DFT results

| formula | symmetry | functional | result |
|---|---|---|---|
| LaCu | P63/mmc | r2SCAN | ρλ figure of merit for basal-plane transport 12.79 10⁻¹⁶ Ω m²; bulk resistivity × MFP, c direction 6.742 10⁻¹⁶ Ω m² |
| La6Ge2SeS3 | C2/m | r2SCAN+rVV10 | real dielectric function ε1(633 nm) 3.4; ε″(633 nm) 7.3 |
| CuCeSi | No. 194 | r2SCAN | DOS(EF) 0.60 per eV per atom |
| beta-ZnCePO | - | r2SCAN | E above hull 0.0 meV/atom; E_coh per atom 4.96 eV per atom; theoretical density 5.84 g cm⁻³ |